1. scheelite-type strontium tungstate: DD-r2SCANH with spin-orbit coupling excess of the least direct gap over the band gap by DD-r2SCANH 0.00 eV
2. Sr$_{3}$Si$_{2}$As$_{4}$ (C2/c): DD-r2SCANH with spin-orbit coupling excess of the least direct gap over the band gap by DD-r2SCANH 0.00 eV